Calculated properties

When Sc$_{2}$CoNi$_{2}$ (space group Immm) is calculated with r²SCAN, the B$_{0}$ is 120 GPa.
We ran r²SCAN on La12YAl3 (space group P4/mmm) and found that its optical dielectric constant (real part, 633 nm) is -15 and its imaginary part of the dielectric function at 633 nm is 26.
When Cl incorporated on the Se sublattice (next to 1 Ti and 2 Zr) in ordered Zr$_{0.5}$Ti$_{0.5}$Se$_{2}$ (space group P2/m) (site fraction 1/16) is calculated with HSE06+D3(BJ) (remark: doubtful: it includes the strain energy of another functional's geometry), the substitutional energy is -0.61 eV.
We ran r²SCAN on PbZnF6 (space group R-3) and found that its vibrational free energy at 50 K is 46 meV per atom, its vibrational free energy at 100 K is 43 meV per atom, its vibrational free energy at 200 K is 28 meV per atom, its vibrational free energy at 298 K is 4 meV per atom, its vibrational free energy at 600 K is -110 meV per atom and its vibrational free energy at 1000 K is -319 meV per atom.
When Ag$_{2}$CdTiS$_{4}$ (space group I$\bar{4}$2m) is calculated with r²SCAN shifted to the HSE06 gap, the theoretical absorption threshold measured from the band-gap energy is 0.68 eV, the direct optical absorption onset E$_{onset}$ at 10 μm⁻¹ is 2.79 eV, the α$_{direct}$ at λ = 589 nm is 0.00 per μm and the theoretical maximum power conversion efficiency of a 0.5 μm thick solar cell from direct absorption is 10.0 %.
We ran r²SCAN on Sr$_{6}$Pd$_{3}$Zn (space group P2$_{1}$/m) and found that its Sr 4d PDOS at E$_{F}$ (states/eV/Sr atom) is 0.51, its Pd 4d PDOS at E$_{F}$ (states/eV/Pd atom) is 0.074 and its Zn 3d PDOS at E$_{F}$ (states/eV/Zn atom) is 0.004.
When PbBiFeTiO$_{6}$ (space group Imm2) is calculated with r²SCAN+U, the atomic volume is 13.4 Å3/atom.
We ran r²SCAN on CuSO4 (space group C2/c) and found that its elastic constant C$_{46}$ is 5.1 GPa.